compound; symmetry; functional; result
Al1 As1 B1 N1; R3m; PBEsol; "cell volume (hexagonal axes) 148.8 Å³; number of atoms in the cell 12"
thortveitite-type In₂Ge₂O₇; C2/m; r²SCANh; "cell volume 282.9 Å³; number of formula units Z 2"
Bi1 In2 O6 Sb1; R3; r²SCAN50; "conventional cell volume (hexagonal axes) 453.0 Å³; number of atoms in the cell 30; volume per atom 15.10 Å³"
Nb₂AlC MAX phase; P6₃/mmc; r²SCANh; cell volume V (Z = 2) 115.8 Å³
Li9 N1 S3; Pm-3m; PET-OMat-S (machine-learned potential); cell volume (13 atoms) 166.5 Å³
Hf1 Mo1 Nb1 O8 Zr1; P2; CHGNet 0.3.0 (machine-learned potential); "volume of the unit cell (12 atoms) 170.5 Å³; volume per atom 14.21 Å³"
ZnGa6SiN8; Pm; GFN1-xTB (tight binding); "unit cell volume 203.7 Å³; number of formula units Z 1; volume per atom 12.73 Å³"
Ag6 Ni1; R-3m; PET-OMat-S (machine-learned potential); volume of the conventional unit cell (hexagonal axes, Z = 3) 353.7 Å³
Pb2CdSe2Te; P3m1; MACE-MPA-0 (machine-learned potential); conventional cell volume (Z = 1) 177.6 Å³
O8 V2 Zn3; Imm2; r2SCAN; "volume of the unit cell 295.9 Å³; number of formula units Z 2"
Sr2GaSbO6; P4/mbm; MACE-MPA-0 (machine-learned potential); "unit-cell volume 254.9 Å³; number of formula units Z 2"
CrB-type ScSi; -; r2SCAN; unit cell volume (8 atoms) 144.6 Å³
chalcopyrite CdSnAs₂; I-42d; LDA; "unit cell volume 432.9 Å³; number of atoms in the cell 16"
Al1 In2 N2 Sb1; P3m1; HSE06; "unit cell volume 110.9 Å³; number of atoms in the cell 6"
Ag3 As1 Cs3 P1; R3m; PET-OMat-S+D3(BJ) (machine-learned potential); "unit-cell volume (hexagonal axes) 765.2 Å³; number of atoms in the cell 24; volume per atom 31.88 Å³"
C2 Si1 Ti4; Cmcm; r2SCAN; "unit cell volume (Z = 4) 355.6 Å³; volume per atom 12.70 Å³"
Ca6PN2Br3; C2/m; r2SCAN; unit-cell volume (24 atoms) 540.5 Å³
Be2SnPbSb4; I-4; PBEsol; "volume of the unit cell 450.8 Å³; number of atoms in the cell 16"
At2 Ca3 I4; P-1; rVV10; "cell volume V 369.9 Å³; number of atoms in the cell 9"
double perovskite Sr₂GdRuO₆; -; r2SCAN; unit cell volume (20 atoms) 279.0 Å³
KNb(CN)3; P-6m2; r2SCAN; "unit cell volume 279.8 Å³; number of atoms in the cell 16"
O1 Pb1 Yb3; Pm-3m; r2SCAN; cell volume V (Z = 1) 109.8 Å³
Ni1 Sc1; Cmcm; SevenNet-l3i5 (machine-learned potential); volume of the unit cell (Z = 4) 133.5 Å³
GeSi2N4; Imma; PBE; "unit cell volume 252.8 Å³; number of atoms in the cell 28; volume per atom 9.029 Å³"
As2 Bi2 O4 Se3; Amm2; PBEsol; cell volume V (22 atoms) 387.4 Å³
ordered Ca₀.₅Ba₀.₅TiO₃; Amm2; LDA; "unit cell volume 239.2 Å³; number of atoms in the cell 20"
Co1 Cu3 F8; P1; r²SCAN+U; "volume of the unit cell 159.1 Å³; number of formula units Z 1; volume per atom 13.26 Å³"
Be1 Pb2 Te5 Zn2; R3m; PBEsol; unit cell volume (hexagonal axes, Z = 3) 960.2 Å³
Gd2Ni17Si9; Fmmm; PBE+U; "unit cell volume 1390 Å³; number of atoms in the cell 112"
Co1 Fe1 Ni2; Fm-3m; LDA; volume of the conventional unit cell (16 atoms) 166.0 Å³
BaAgO2; Cmmm; PBEsol; unit-cell volume (Z = 2) 130.2 Å³
O3 Ti1 Zr2; P-6; r2SCAN; "unit cell volume 71.76 Å³; number of atoms in the cell 6"